First-principles data

[r2SCAN] Ca2Pd6Al in Fm-3m: G-modulus = 18 GPa, E-modulus = 50 GPa